Calculated properties

Task: estimate the HSE result for Sc on Hf's site next to a vacancy of O in HfO2 [Pca21].
Answer: binding energy of the complex (isolated defects minus complex) for Sc_Hf^{0} + V_O^{+2} -> (Sc_Hf–V_O)^{+2} 0.50 eV, binding energy of the complex (isolated defects minus complex) for Sc_Hf^{-1} + V_O^{+2} -> (Sc_Hf–V_O)^{+1} 0.82 eV, binding energy of the complex (isolated defects minus complex) for Sc_Hf^{-1} + V_O^{+1} -> (Sc_Hf–V_O)^{0} 0.47 eV and binding energy of the complex (isolated defects minus complex) for Sc_Hf^{-1} + V_O^{0} -> (Sc_Hf–V_O)^{-1} 0.02 eV